First-principles data

When Au18Al17TaS36 (P-3m1) is calculated with B3LYP, the volume of the unit cell is 1479 Å³, the number of formula units Z is 1 and the volume per atom is 20.54 Å³.
We ran PET-OMAD-S+D3(BJ) (machine-learned potential) on Ga6Se5S (P3m1) and found that its volume of the unit cell is 268.7 Å³, its number of formula units Z is 1 and its volume per atom is 22.39 Å³.
We ran PET-OMat-S (machine-learned potential) on Ba8Cu3Au3Zn2 (P1) and found that its volume of the unit cell is 552.6 Å³ and its number of formula units Z is 1.
When Hf4CN3 (P4/mmm) is calculated with mBEEF, the volume of the unit cell (8 atoms) is 92.18 Å³.
When HgMg2ZnS2Se2 (Amm2) is calculated with MACE-MPA-0 (machine-learned potential), the volume of the unit cell is 404.9 Å³ and the number of formula units Z is 2.
We ran DFT-r2SCAN on Ca3LaSbTe3 (P42/mcm) and found that its volume of the unit cell is 1069 Å³, its number of formula units Z is 4 and its volume per atom is 33.41 Å³.
We ran DFT-PBEsol on Ir3Pt (Pm-3m) and found that its volume of the unit cell (4 atoms) is 57.13 Å³ and its volume per atom is 14.28 Å³.
We ran DFT-r2SCAN on HfZr2O6 (Pnnm) and found that its volume of the unit cell is 229.7 Å³ and its number of formula units Z is 2.
We ran rev-vdW-DF2 on C6H14N8NiO2 (P21/c) and found that its volume of the unit cell is 548.4 Å³ and its number of atoms in the cell is 62.
When Cs2PuO2Cl4 (cesium plutonyl chloride) (C2/m) is calculated with SevenNet-0 (machine-learned potential), the volume of the unit cell is 576.3 Å³, the number of atoms in the cell is 18 and the volume per atom is 32.01 Å³.
We ran DFT-r2SCAN on SrNb3O7N (Cm) and found that its volume of the unit cell is 689.8 Å³ and its number of atoms in the cell is 48.
We ran HISS on Ga4AlN5 (I-4) and found that its volume of the unit cell (20 atoms) is 219.1 Å³.
We ran DFT-PBEsol on Hf2Ni4ZnAl (P-3m1) and found that its volume of the unit cell (8 atoms) is 111.6 Å³ and its volume per atom is 13.94 Å³.
We ran PET-OMat-S (machine-learned potential) on Ca3AsBr3 (Pm-3m) and found that its volume of the unit cell is 212.1 Å³, its number of formula units Z is 1 and its volume per atom is 30.31 Å³.
We ran DFT-HSE06 on NASICON-type silver titanium phosphate and found that its volume of the unit cell (hexagonal axes) is 1391 Å³, its number of atoms in the cell is 108 and its volume per atom is 12.88 Å³.
When Ba4AgAsTe2 (I4/mmm) is calculated with DFT-r2SCAN, the volume of the unit cell is 675.8 Å³ and the number of formula units Z is 2.
When Mg5Ti3 (I4/mmm) is calculated with DFT-PBEsol, the volume of the unit cell (16 atoms) is 309.0 Å³ and the volume per atom is 19.31 Å³.
We ran MACE-MPA-0 (machine-learned potential) on SnAl4 (I4/mmm) and found that its volume of the unit cell is 187.0 Å³ and its number of formula units Z is 2.
When BaNi2Sb2 (I4/mmm) is calculated with SevenNet-0 (machine-learned potential), the volume of the unit cell (10 atoms) is 235.6 Å³ and the volume per atom is 23.56 Å³.
When La6SbAs5 (C2/m) is calculated with r2SCAN+rVV10, the volume of the unit cell (24 atoms) is 727.7 Å³.
When Fe2TiO5 (Cmcm) is calculated with DFT-HSE06, the volume of the unit cell (32 atoms) is 362.6 Å³.
When Ce3CmV4O16 (C222) is calculated with r2SCAN+U, the volume of the unit cell is 704.6 Å³ and the number of atoms in the cell is 48.
We ran DFT-r2SCAN on Ti3HfCN3 (P4mm) and found that its volume of the unit cell (8 atoms) is 82.32 Å³.
We ran mBEEF on TaWNbC3 (P3m1) and found that its volume of the unit cell is 64.09 Å³ and its number of formula units Z is 1.
We ran DFT-PBEsol on Bi3Se4Br (C2/m) and found that its volume of the unit cell is 897.3 Å³ and its number of formula units Z is 4.
We ran optB88-vdW on Nb3AsP2 (Cc) and found that its volume of the unit cell (Z = 4) is 405.9 Å³ and its volume per atom is 16.91 Å³.
We ran PET-OMAD-S (machine-learned potential) on CrB-type ScSi (Cmcm) and found that its volume of the unit cell is 141.0 Å³ and its number of formula units Z is 4.
When PbCdSSe (P3m1) is calculated with PET-MAD-S 1.6 (machine-learned potential), the volume of the unit cell is 128.5 Å³, the number of atoms in the cell is 4 and the volume per atom is 32.12 Å³.
When BaSrZn2SiSn (P3m1) is calculated with PET-MAD-S 1.6 (machine-learned potential), the volume of the unit cell is 165.3 Å³ and the number of formula units Z is 1.
When Mn2ZnAl (P4/mmm) is calculated with DFT-PBEsol, the volume of the unit cell (4 atoms) is 51.00 Å³ and the volume per atom is 12.75 Å³.
We ran PET-MAD-S 1.6+D3(BJ) (machine-learned potential) on In4Nb2VPO16 (Imm2) and found that its volume of the unit cell is 650.9 Å³ and its number of formula units Z is 2.
When FeScBr (P4/nmm) is calculated with r2SCAN+rVV10, the volume of the unit cell is 122.2 Å³ and the number of atoms in the cell is 6.